r2SCAN+rVV10 gives Na₂ZrAs₂ [I4₁/acd, no. 142] (no spin) a theoretical density of 3.53 g/cm^3 and an E_coh of 3.58 eV atom⁻¹.
PBEsol gives the (0001) surface of SnO2 [P3221] (12.5 Å film) a surface energy σ of 0.4 J m⁻².
r2SCAN+rVV10 gives Ca₆BiAsN₂ [P4/mmm, no. 123] a maximum zone-center phonon frequency without the nonanalytic correction of 494 1/cm.
GFN1-xTB (tight binding) predicts that CaF2-type nickel disilicide (+1.5% shear strain between [001] and [110]) has a strain energy of 0.251 meV per atom and a shear component of the stress tensor of 0.301 GPa.
vdW-DF-cx predicts that Sn₃SeS₂ [P2₁/m, no. 11] has a theoretical density of 5.67 g/cm^3 and a decomposition energy ΔEd (compound minus competing phases) of 9 meV per atom.
PBE predicts that ZrNiGe [F-43m, no. 216] (on the lattice of TiNiGe) has a net magnetization of 0.0 Bohr magnetons per atom.
r²SCAN predicts that Li₅Sn [Immm, no. 71] has a theoretical density of 2.39 g/cm^3, an E_coh of 2.18 eV atom⁻¹ and a DOS(EF) of 0.24 per eV per atom.
r²SCAN predicts that Cu2SiS3 [Imm2] has a Debye-averaged speed of sound of 3.43 km s⁻¹, a maximum sound velocity over all directions of 6.39 km s⁻¹, a minimum sound velocity over all directions of 2.43 km s⁻¹, a longitudinal acoustic impedance of the polycrystalline aggregate of 23.6 MRayl and a Cahill minimum thermal conductivity κ_min at 300 K of 0.88 W m⁻¹ K⁻¹.